Na₃NiFe₂O₆ (C2/m) | r²SCAN+U (remark: the magnetic order is undecided) | total spin moment per formula unit: 0.00 μB
Sr₆NiRu₂O₁₂ (C2/m) | r²SCAN+U | magnetic moment per formula unit: 0.00 μB